crystal; symmetry; method; result
monoclinic K2Au2PaTe4; C2/m, #12; r2SCAN+rVV10; "me* along b 3.4 m_e; electron effective mass at 3° from the c axis 24 m_e; effective electron mass at 3° to the a* axis 46 m_e"
orthorhombic Ca2MgCrN4; Pmn21, #31; r2SCAN; "me* along a 2.2 m_e; electron m* (∥ c) 4.9 m_e; me* along b 6.7 m_e"
rhombohedral Li4CuI5; R3m, #160; r2SCAN+rVV10; "in-plane (ab) electron effective mass 0.23 m_e; electron m* (∥ c) 2.5 m_e"
trigonal Tl3Mn2SnF9; P-3m1, #164; r2SCAN+U; "in-plane (ab) electron effective mass 1.0 m_e; electron m* (∥ c) 0.74 m_e"